Calculated properties

Calculations on Mg2NiTa2O8 (C2/c) with r2SCAN+U yield a total magnetic moment per atom of 0.2 μB/atom.
Calculations on vanadium-site Sn in rutile vanadium(IV) oxide (P4_2/mnm, tetragonal) (sublattice concentration 1/8) with HSE06 hybrid DFT yield a D(E) averaged from about 0.4 eV below to about 0.4 eV above EF of 0.003 states/eV per atom, a total spin magnetic moment of the cell of 7 μB and a maximum site-projected spin moment of 0.950 μB.
With SevenNet-l3i5+D3(BJ) (machine-learned potential), we obtain for CAl4Cl6O (R3m) a ΔEf of -0.8 eV atom⁻¹.
Calculations on the cubic InAs(110)/SiC(110) (F-43m) heterojunction with r2SCAN+rVV10 with HSE06 band edges yield a valence band offset (film relative to the substrate) of 1.07 eV and a conduction band offset (film relative to the substrate) of -0.86 eV.
Calculations on Ga3AlSb2As2 (Pmm2) with DFT (PBEsol) yield a lowest Γ-point phonon frequency excluding acoustic modes (imaginary reported as negative) of 49.34 cm⁻¹.
Calculations on HgZn2NpO6 (P-1) with r2SCAN meta-GGA yield an energy above hull (E_hull) of 24 meV atom⁻¹, an E_coh of 4.38 eV atom⁻¹, a mass density of 7.57 g/cm^3 and a heat of formation with spin-orbit effects included of -1.931 eV atom⁻¹.
Calculations on B on Si's site in SiO2 (Cc) (site 4a at 0 0.13 0) with r2SCAN with HSE06 band edges (remark: further charges may be stable) yield a 300 K emission peak width (FWHM) for capture of a CBM electron by the 0 charge state of 0.96 eV.
With phonons at Γ and the response to a field (r2SCAN+rVV10), we obtain for chalcopyrite silver aluminum ditelluride a low-frequency dielectric constant used as input to AMSET of 9.4 and a polar phonon effective energy ħω_eff of 29 meV.
With r2SCAN meta-GGA, we obtain for RbNi2S2 (I4/mmm, tetragonal) a modulus of rigidity (G) of 32 GPa and a Young's modulus (Y) of 78 GPa.
With r2SCAN+rVV10, we obtain for CsPt2Se3 (R-3m, rhombohedral) (T = 600 K) a wavenumber below which modes carry 50% of the heat in a polycrystal with 100 nm grains of 49 cm⁻¹ and a wavenumber below which modes carry 90% of the heat in a polycrystal with 100 nm grains of 145 cm⁻¹.
With DFT (PBEsol), we obtain for Rb2LaReN4 (I-4, tetragonal) an electron effective mass of 0.66 m0.
Calculations on the (0 1 0) facet of Cd2HgSeTe2 (Cm, monoclinic) (6.8 Å thick layer) with HSE06 hybrid DFT yield a computed band gap Eg of 1.9 eV.
Calculations on Ca3AgSn (Cmcm, orthorhombic) with r2SCAN meta-GGA yield a R(450 nm) of 45 %, a R(550 nm) of 55 %, a R(633 nm) of 63 % and a R(650 nm) of 63 %.
Calculations on Heusler Ni2ZrGa with r2SCAN meta-GGA yield a 3d-projected electron count per Ni site in the occupied bands of 8.8, an occupied Ni 3d band center relative to the Fermi level of -2.13 eV, a 4d-projected electron count per Zr site in the occupied bands of 3.2, an occupied Zr 4d band center relative to the Fermi level of -2.95 eV, a 4s-projected electron count per Ga site in the occupied bands of 1.2 and an occupied Ga 4s band center relative to the Fermi level of -7.50 eV.
With r2SCAN+rVV10, we obtain for Tl4PbI6 (Pbam, orthorhombic) a root mean square displacement (RMSD) of I along the crystallographic a axis at 298 K of 0.166 Å, a u_rms(I) along b at 298 K of 0.156 Å and an I c-axis RMS displacement at 298 K of 0.150 Å.
Calculations on a Zr-site vacancy adjacent to Zr-site Ge in m-zirconium(IV) oxide with PBE0 (remark: Ge_Zr–v_Zr(-6) may not be converged) yield a metastable (5-/6-) level relative to the valence band maximum of 4.74 eV.